First-principles data

formula, symmetry, case, theory, result
weberite-type NbLa3O7, Pnma, electrons in the conduction band, HSE06 + SOC, (PF/τ)_max (300 K) 13 ×10¹⁰ W/(m K² s); (PF/τ)_max (600 K) 24 ×10¹⁰ W/(m K² s); (PF/τ)_max (900 K) 35 ×10¹⁰ W/(m K² s)
Au4Ca4Sr3, Immm, -, r2SCAN, fraction of daylight transmitted by a 10-nm-thick film 47 %; energy width ΔE of the hyperbolic window 0.00 eV; mean imaginary part of the interband dielectric function from 800 to 2500 nm 29